First-principles data

Compound & Symmetry & Functional & Remark & Net moment [μB/formula unit] \\
\hline
sodium antimony disulfide & P4$_1$22 & HSE06 & - & 0.00 \\
BaSrCrSnO$_6$ & F$\bar{4}$3m & PBEsol & - & 2.0 \\
CoCu7 & Fmmm & LDA & - & 0.00 \\
K$_2$ReCl$_2$F$_4$ & C2/m & r2SCAN & - & 0.00 \\
Rb$_2$FeI$_3$Br & P2$_1$ & r²SCAN+U & the magnetic order is undecided & 4.00 \\
Fe3NiO4 & Pm-3m & PBE & another spin order may be lower & 14.0 \\
AlNb$_3$O$_6$ & P6$_3$22 & r2SCAN & - & 0.00 \\
BaBiCuF7 & P21/c & r2SCAN & the magnetic order is undecided & 1.0 \\
Al$_2$WO$_6$ & P4$_2$/mnm & HSE06 & - & 0.00 \\
alpha-sodium hydroxide & Cmcm & r2SCAN & - & 0.00 \\
ScMn$_2$ & Cmcm & r2SCAN & - & 0.1 \\
AgSbSiO$_5$ & Pnna & r²SCAN0 & - & 0.00 \\
YFeNi$_4$O$_8$ & F$\bar{4}$3m & PBE+rVV10L & another spin order may be lower & 1.00 \\
triclinic perovskite bismuth nickelate & - & r²SCAN+U & - & 0.00 \\
W5Ta4Co & P4/mmm & PBEsol & another spin order may be lower & 1.46 \\
Mn$_2$RuRh & Fm$\bar{3}$m & r2SCAN & - & 0.00 \\